Simulation summary

[DFT-r2SCAN] ErFe₄B in P6/mmm: local magnetic moment on B excluding 4f moments = -0.20 μ_B
[DFT-r2SCAN] HoNi₄Cd in F-43m: local magnetic moment on Ho excluding 4f moments = -0.04 μ_B, local magnetic moment on Ni excluding 4f moments = 0.20 μ_B